First-principles data

PBE gives ZrCrCu6 (Pmm2) a volume of the conventional unit cell of 109.6 Å³, a number of atoms in the cell of 8 and a volume per atom of 13.71 Å³.
r²SCAN gives La3RhAu4Zn (Amm2) a volume of the conventional unit cell of 429.1 Å³, a number of formula units Z of 2 and a volume per atom of 23.84 Å³.
r2SCAN+SOC predicts that Zr6In4AlGa (I4/mmm) has a volume of the conventional unit cell of 502.3 Å³ and a number of atoms in the cell of 24.
PBEsol gives CdZn3Se4 (Pm) a volume of the conventional unit cell (8 atoms) of 189.7 Å³.
r²SCAN predicts that Ti6CN5 (P-3m1) has a volume of the conventional unit cell (12 atoms) of 115.0 Å³.
SevenNet-l3i5 (machine-learned potential) gives AuAg2NiIn (R3m) a volume of the conventional unit cell (hexagonal axes, 15 atoms) of 265.2 Å³ and a volume per atom of 17.68 Å³.
r²SCAN gives LiAlTeCl2 (Pmn21) a volume of the conventional unit cell of 278.5 Å³, a number of atoms in the cell of 10 and a volume per atom of 27.85 Å³.
PBE gives MgPb4SnS6 (P2/m) a volume of the conventional unit cell of 301.8 Å³ and a number of formula units Z of 1.
PBEsol predicts that cubic LaTiO3 (Pm-3m) has a volume of the conventional unit cell of 59.68 Å³ and a number of formula units Z of 1.
optB88-vdW predicts that ZrWMo2S8 (Pmm2) has a volume of the conventional unit cell (Z = 1) of 232.2 Å³.
optB86b-vdW gives HgGaI3Br (P-1) a volume of the conventional unit cell of 445.0 Å³, a number of formula units Z of 2 and a volume per atom of 37.08 Å³.
HSE06 predicts that MgHfF6 (Fm-3m) has a volume of the conventional unit cell of 501.0 Å³ and a number of formula units Z of 4.
PBEsol predicts that In2S3 (I4_1md) has a volume of the conventional unit cell of 602.5 Å³ and a number of atoms in the cell of 20.
r²SCAN predicts that Mg8ZnN6 (P6_3/mcm) has a volume of the conventional unit cell of 372.0 Å³ and a number of formula units Z of 2.
r²SCAN predicts that Dy2TmN3 (P-3m1) has a volume of the conventional unit cell of 85.74 Å³ and a number of atoms in the cell of 6.
GFN1-xTB (tight binding) predicts that B6N5Sb (P-62m) has a volume of the conventional unit cell of 122.5 Å³ and a number of formula units Z of 1.